Compound, Space group, Functional, Remark, Result
Mg4Ir8Al3Si, Pm-3m, SevenNet-l3i5 (machine-learned potential), -, unit-cell volume (16 atoms) 226.3 Å³
L12 CrNi3, Pm-3m, DFT-HSE06, doubtful, unit cell volume (4 atoms) 46.22 Å³
MgZn5S5Se, P3m1, DFT-r2SCAN, -, volume of the unit cell 246.9 Å³; number of atoms in the cell 12
zirconium iron germanide (Zr3Fe4Ge4), Immm, DFT-r2SCAN, -, cell volume V (Z = 2) 345.2 Å³
titanium oxide (Ti3O), P312, DFT-r2SCAN, -, unit cell volume (24 atoms) 324.2 Å³
Ag-Cu compound AgCu5, P4/mmm, SCAN+rVV10, -, unit cell volume 73.15 Å³; number of atoms in the cell 6
potassium lead bismuth fluoride (KPbBiF6), P-6, r2SCANh, -, volume of the conventional unit cell (9 atoms) 134.4 Å³
NaLiTiTeO6, R3, MACE-MPA-0 (machine-learned potential), -, "cell volume (hexagonal axes, Z = 3) 381.8 Å³"
InGaPBi, Cc, DFT-PBEsol, -, unit cell volume 445.5 Å³; number of formula units Z 4; volume per atom 27.85 Å³
Ag2MnTeO6, P-31c, DFT-r2SCAN, -, cell volume (20 atoms) 253.8 Å³
mercury barium copper oxide (HgBa2CuO4), P4/mmm, MACE-MPA-0 (machine-learned potential), -, cell volume (8 atoms) 152.0 Å³; volume per atom 19.00 Å³
magnesium aluminum oxide (MgAl2O4), Imma, DFT-r2SCAN, -, cell volume V (56 atoms) 524.7 Å³
Cs4TeSe, P4/mmm, vdW-DF3-opt2, -, unit cell volume (6 atoms) 313.5 Å³
Cr-Co compound CrCo2, P2_1/m, DFT-PBEsol, -, volume of the unit cell (Z = 2) 61.29 Å³; volume per atom 10.22 Å³
SrLaEuNbO6, P-1, DFT-r2SCAN, -, cell volume V (20 atoms) 298.4 Å³
rhenium oxide (ReO3), P6/mmm, DFT-PBEsol, -, cell volume V 40.92 Å³; number of formula units Z 1
CdSnPAs, R3m, PET-OMat-S (machine-learned potential), -, unit cell volume (hexagonal axes) 339.4 Å³; number of formula units Z 3
ScAg5, P-62m, DFT-r2SCAN, -, cell volume 107.1 Å³; number of atoms in the cell 6
Cu2Al2SeS3, C2, PET-MAD-S 1.6 (machine-learned potential), -, unit-cell volume 305.7 Å³; number of formula units Z 2; volume per atom 19.10 Å³
CsNa2HSe2, I4mm, DFT-r2SCAN, -, unit cell volume (Z = 2) 327.7 Å³
In2Ga3As4Sb, R3m, DFT-PBEsol, -, volume of the unit cell (hexagonal axes) 781.4 Å³; number of formula units Z 3
PbThSe, P4/nmm, DFT-PBEsol, -, volume of the unit cell (6 atoms) 159.5 Å³
rhombohedral CdSnO3, -, DFT-PBE, -, "volume of the unit cell (hexagonal axes, Z = 6) 403.6 Å³; volume per atom 13.45 Å³"
Y-Ni-Zn compound Y2NiZn, Fm-3m, DFT-PBEsol, -, volume of the unit cell (Z = 4) 321.5 Å³; volume per atom 20.10 Å³